Simulation summary

## hexagonal Hf3Zr2Sb3 (P63/mcm)
r2SCAN+rVV10 results
net spin moment: 0.00 μ_B/atom

## perovskite-type rubidium niobate (Amm2)
r2SCAN results
net spin moment: 0.00 μ_B/atom